DFT results

crystal  space group  functional  mean atomic volume [Å³/atom]
trigonal Pr₂H₂I₃Br  P3m1  r2SCAN+rVV10  27.9
rhombohedral CrSb₃S₈  R3̄m  r2SCAN+rVV10  22.2
Cd8GeSi8Sb15  C2  HSEsol  28.9
tetragonal Hf₂TaIr  P4/mmm  r2SCAN  18.5